- monoclinic BiInS₂ (P2₁/m, no. 11): DFT (r2SCAN) formation energy -0.55 eV/atom